## BiSbTe3 (space group P21/m)
PET-MAD-S 1.6+D3(BJ) (machine-learned potential) results
cell volume (Z = 2): 340.6 Å³

## GaInO3 (space group P61)
PET-MAD-S 1.6 (machine-learned potential) results
unit cell volume: 469.4 Å³
number of atoms in the cell: 30

## A15 Mo3Al (space group Pm-3n)
r²SCAN+SOC results
volume of the conventional unit cell (8 atoms): 121.0 Å³
volume per atom: 15.13 Å³

## YNi2B2C (space group I4/mmm)
r²SCAN0 results
volume of the conventional unit cell (Z = 2): 126.5 Å³

## L21 MnRh2Sn
DFT (PBE) results
cell volume V (16 atoms): 249.2 Å³

## Bi6SeS5Te3 (space group Cm)
rev-vdW-DF2 results
unit cell volume: 871.4 Å³
number of atoms in the cell: 30
volume per atom: 29.05 Å³

## B2HMoSeTi4 (space group I4/mcm)
DFT (PBEsol) results
unit-cell volume: 412.6 Å³
number of atoms in the cell: 36

## rock-salt BrLi
SevenNet-0+D3(BJ) (machine-learned potential) results
conventional cell volume (Z = 4): 154.3 Å³

## HfSSe5Zr2 (space group Cm)
rev-vdW-DF2 results
volume of the unit cell (18 atoms): 446.2 Å³

## BaP2Ru2 (space group I4/mmm)
r2SCAN meta-GGA results
conventional cell volume (10 atoms): 199.3 Å³

## Al2TiV (space group P4/mmm)
r2SCAN meta-GGA results
volume of the unit cell: 60.08 Å³
number of formula units Z: 1
volume per atom: 15.02 Å³

## KBiHfTiO6 (space group F-43m)
r2SCAN meta-GGA results
conventional cell volume: 509.1 Å³
number of formula units Z: 4
volume per atom: 12.73 Å³

## BaGa2In2O7 (space group R32)
HSE06 hybrid DFT results
unit cell volume (hexagonal axes, 36 atoms): 723.9 Å³

## galena (PbS)
SevenNet-0 (machine-learned potential) results
conventional cell volume: 217.1 Å³
number of atoms in the cell: 8

## As4Ga3In4P3 (space group R3m)
HSE06 hybrid DFT results
cell volume (hexagonal axes): 1046 Å³
number of atoms in the cell: 42
volume per atom: 24.91 Å³

## KMgRbSe4Zn2 (space group Cm)
DFT (PBEsol) results
volume of the unit cell: 452.4 Å³
number of atoms in the cell: 18

## GePd6Si2 (space group P-62m)
r2SCAN meta-GGA results
unit-cell volume: 130.6 Å³
number of atoms in the cell: 9

## CuPt-ordered GaInSb2 (space group R3m)
DFT (PBE) results
cell volume (hexagonal axes): 399.9 Å³
number of formula units Z: 3

## CrB-type CaSi
DFT (PBEsol) results
volume of the conventional unit cell (8 atoms): 184.6 Å³
volume per atom: 23.07 Å³

## Mg2IrAl3 (space group P63/mmc)
r2SCAN meta-GGA results
conventional cell volume (12 atoms): 199.4 Å³

## CsNaO8I2 (space group R-3m)
DFT (PBEsol) results
unit cell volume (hexagonal axes): 661.2 Å³
number of formula units Z: 3

## IrO4Ru (space group Cmmm)
PET-OMat-S (machine-learned potential) results
cell volume (12 atoms): 129.5 Å³

## AsB3NP (space group P3m1)
RPBE results
unit cell volume (Z = 1): 65.31 Å³
volume per atom: 10.89 Å³

## FeGa3Ti2 (space group P63/mmc)
r2SCAN meta-GGA results
volume of the conventional unit cell (Z = 2): 175.4 Å³

## C2KO6Y (space group P312)
r2SCAN meta-GGA results
unit cell volume: 141.4 Å³
number of formula units Z: 1

## Se2Sn (space group C2221)
r2SCAN meta-GGA results
unit cell volume (Z = 8): 860.8 Å³
volume per atom: 35.87 Å³

## TaNbMoP3 (space group Amm2)
r2SCAN meta-GGA results
unit cell volume: 184.7 Å³
number of atoms in the cell: 12
volume per atom: 15.39 Å³

## K2Mn6O7 (space group P42/mnm)
PBE+U results
volume of the conventional unit cell (Z = 2): 445.5 Å³

## SeTeZn2 (space group P-6m2)
SevenNet-0 (machine-learned potential) results
unit cell volume (4 atoms): 87.91 Å³
volume per atom: 21.98 Å³

## CuAlTe2 (space group R-3m)
DFT (PBE) results
cell volume (hexagonal axes): 272.9 Å³
number of atoms in the cell: 12
volume per atom: 22.74 Å³

## C6H8I4Hg2N2 (space group P-1)
r²SCAN+D4 results
unit-cell volume: 395.5 Å³
number of atoms in the cell: 22
volume per atom: 17.98 Å³

## cubic CTi2
GFN1-xTB (tight binding) results
conventional cell volume: 609.9 Å³
number of formula units Z: 16
volume per atom: 12.71 Å³